First-principles data

At the PBEsol+DMFT level, Nb3VAs4Te4 [C2, no. 5] (pressurized to 4 GPa) shows a maximum dynamically screened moment of a d shell in the paramagnetic state of 1.627 Bohr magnetons and an instantaneous d-shell moment (maximum over sites) of 2.356 Bohr magnetons. According to r2SCAN with HSE06 band edges, AlGaSb2(001) with a Zr2Ni overlayer (remark: this method failed its lab check) has a φBn of 0.42 eV and a φBp of 0.43 eV. At the DFT-HSE06 level, ZnVP2O7 [P21/c, no. 14] shows a calculated band-gap energy of 3.37 eV. According to DFT-r2SCAN, a neutral Va_{Sn} center in SnTa2O6 [C2/c, no. 15] (under tin-rich conditions) has an unrelaxed defect formation energy of 5.00 eV and a total magnetic moment change ΔM of 0.0 Bohr magnetons. At the optB88-vdW level, CaLaRhCo [Amm2, no. 38] (remark: doubtful: it includes the strain energy of another functional's geometry) shows a formation energy from the elements of -0.32 eV/atom. At the DFT-PBEsol level, HgGa2Se2Te2 [C2, no. 5] (remark: without LO-TO splitting) shows an ω_max(Γ) of 234 cm-1. According to r2SCAN+rVV10, BaLaAgTe2Se [Cmcm] has an incompressibility of 42 GPa. At the DFT-r2SCAN level, K2YbBe2F8 [R-3m] shows a me* (∥ ab) of 0.52 m0 and a c-axis electron effective mass of 0.65 m0. According to r2SCAN+rVV10 with HSE06 band edges, P63mc AlN(0001)A on 6H SiC(0001)B, fit 2 has a valence band offset ΔEv (positive if lower in the substrate) of -2.51 eV and a conduction band offset ΔEc (positive if lower in the substrate) of 0.215 eV. According to DFT-HSE06, Sn3AsTe2 (110) [I4/mmm, no. 139] (9.1 Å thick layer) (remark: doubtful: it includes the strain energy of another functional's geometry) has a surface formation energy of 0.22 J/m^2. At the DFT-r2SCAN level, Ti6RhZn [Pm-3, no. 200] shows an average QTAIM atomic volume of Ti of 13.3 Å³, an average QTAIM atomic volume of Rh of 26.3 Å³ and an average QTAIM atomic volume of Zn of 21.4 Å³. At the DFT-r2SCAN level, pseudowollastonite-type SrGeO3 [C2/c, no. 15] (300 K) shows a phonon frequency below which 50% of the heat is carried of 45 cm-1 and a phonon frequency below which 90% of the heat is carried of 121 cm-1. According to DFT-r2SCAN, Ca4AsP2 [I-42d, no. 122] has a L* (CIELAB colour) of 52, an a* value of -1, a CIELAB yellow-blue coordinate b* of -19 and a C* (CIELAB color) of 19. At the DFT-HSE06 level, Pb4Cd2Se5Te [P-3m1, no. 164] (+1.5% equibiaxial strain in (0001), other strain components zero) shows an average distance from each atom to its closest neighbor of 3.042 Å, a minimum first-shell coordination distance d_min of Te of 3.063 Å and a longest Te bond length in the first coordination shell of 3.063 Å. According to r2SCAN+rVV10, C12H20AuN3Se [P-1] has a Se-site Vzz of 55.7 ×10²¹ V/m² and a (Vxx − Vyy)/Vzz at the Se site of 0.57. At the DFT-r2SCAN level, multilayer Ti3C2 MXene shows a volumetric mass density of 4.53 g/cm³, an E_hull (compound itself excluded from the hull) of 89 meV per atom, a cohesive energy (E_coh) of 6.67 eV/atom and a D(EF) of 0.27 per eV per atom. According to DFT-r2SCAN, the amorphous ZrO2/largely disordered Pb3Ca interface (remark: a learned potential made the glass) has a vacuum work function of the separated metal slab of 3.004 eV and an unrelaxed work of adhesion of 1.753 J/m^2. At the DFT-HSE06 level, RbPu2F7 [Cmmm, no. 65] shows a calculated minimum direct energy gap of 3.75 eV. According to DFT-PBEsol, Fe7Ni [Cmmm, no. 65] (+2.4% (001) biaxial strain) has a magnetic moment of 2.04 μB per atom. At the DFT-r2SCAN level, Ca3Au2Ge [Cmmm, no. 65] shows an avg. Bader charge (Ca) of 1.38 e, an avg. Bader charge (Au) of -1.34 e and an avg. Bader charge (Ge) of -1.44 e. At the r2SCAN+rVV10 level, Co3In2P4 [I4/mmm, no. 139] shows a magnetic moment of 0.00 μB per atom. According to DFT-r2SCAN, MgSc2O4 [Fd-3m] has a nearest-neighbour Mg–O distance of 2.03 Å and a nearest-neighbour Sc–O distance of 2.11 Å. According to DFT-r2SCAN, Zr2N [P-3m1] has a reflectance at 450 nm of 44 %, a reflectance at 550 nm of 47 %, a reflectance at 633 nm of 51 % and a reflectance at 650 nm of 50 %. According to DFT-r2SCAN, ordered NbW2.5Mo2.5 [C2/m, no. 12] has a width of the hyperbolic region of 0.00 eV and a mean interband ε″ (800–2500 nm) of 30.